With r²SCAN, we obtain for Rh2GeBi (Pmc2_1) a magnitude of e²qQ/h at the Bi site of 235 MHz and a highest NQR transition frequency for Bi of 37.3 MHz.
With r2SCAN+D3(BJ)-ATM, we obtain for Sr2SnO4 (Cmce) a relative permittivity εr (electronic contribution, averaged over directions) of 3.633 and a mean long-wavelength refractive index of 1.906.
Calculations on La2Pt3Si5 (Ibam) with r²SCAN yield a La 5d electron count per atom (filled states) of 2.3, a mean energy of the filled lanthanum 5d states measured from the Fermi level of -3.28 eV, a La 4f electron count per atom (filled states) of 0.2, a mean energy of the filled lanthanum 4f states measured from the Fermi level of -2.31 eV, a Pt 5d electron count per atom (filled states) of 8.9 and a mean energy of the filled platinum 5d states measured from the Fermi level of -4.61 eV.
Calculations on SmScO3 (Pnma) with HSE yield a ΔEf of -3.67 eV per atom.
With r2SCAN+SOC, we obtain for the HfTi2Ga2(100) surface (P4/mbm) (14.4 Å thin film) an electronic DOS in a window of about ±0.2 eV centered on the Fermi energy of 1.066 states/eV per atom.
With r2SCAN with HSE06 band edges, we obtain for Cu on the Zn site in Cu2ZnIn2S5 (Cm) a number of unpaired electrons per defect of charge 0 of 1 and a number of unpaired electrons per defect of charge -1 of 0.00.
With r2SCAN+rVV10, we obtain for AgCdZnTe3 (C2/m) a ΔEf of -0.27 eV per atom.
Calculations on Hf2FePtBi2 (I-42d) (300 K) with r²SCAN yield a median phonon MFP for thermal transport of 53 nm, a median phonon group velocity (heat-carrying modes) of 2.0 km/s and a median relaxation time of heat-carrying phonons of 25 ps.
Calculations on Al2AuZn3 (R-3m) (lattice fixed to that of Mg2AuZn3) with r²SCAN yield an out-of-plane (c-axis) ρλ product of 6.668 10⁻¹⁶ Ω m².
Calculations on TaNb3C2As2 (P3m1) with r²SCAN yield a closest Ta–C contact distance of 2.21 Å, a closest Nb–C contact distance of 2.23 Å, a closest Ta–As contact distance of 2.66 Å and a closest Nb–As contact distance of 2.67 Å.
Calculations on Rb5AuOBr2 (Cmcm) with r2SCAN+rVV10 yield a mean atomic volume of 34.4 Å³/atom.
Calculations on Mg3HfPd12 (P4/mmm) with r²SCAN yield a closest Mg–Pd contact distance of 2.77 Å, a Pd–Pd nearest-neighbor distance of 2.77 Å and a closest Hf–Pd contact distance of 2.79 Å.
Calculations on Ti8ON3 (C2/m) with r²SCAN yield a ħω_p of 3.21 eV, an rms Fermi velocity ⟨v_F²⟩^(1/2) of 2.32 ×10⁵ m/s, a product of electrical resistivity ρ and carrier mean free path λ of 12.4 ×10⁻¹⁶ Ω m², a minimum plasma frequency of 2.83 eV, a ħω_p (max) of 3.84 eV and a ρ × λ (best axis) of 9.38 ×10⁻¹⁶ Ω m².
With r2SCAN+SOC, we obtain for ScFe3C (Pm-3m) a Fe orbital magnetic moment (spin quantization axis along [111]) of 0.044 μB and a Fe orbital magnetic moment (spin quantization axis along [1 −1 0]) of 0.043 μB.
Calculations on amorphous Si50B25K25 oxide with r2SCAN+rVV10 (remark: a learned potential made the glass) yield a harmonic specific heat at 100 K of 0.336 kJ/(kg K), a harmonic specific heat at 150 K of 0.473 kJ/(kg K), a harmonic specific heat at 200 K of 0.586 kJ/(kg K), a harmonic specific heat at 250 K of 0.680 kJ/(kg K), a harmonic specific heat at 300 K of 0.761 kJ/(kg K) and a harmonic specific heat at 400 K of 0.886 kJ/(kg K).
With GGA-PBEsol, we obtain for La2CoNi (P-6m2) ((4+4) SL) (remark: doubtful) a magnetization M of 0.08 μB/atom.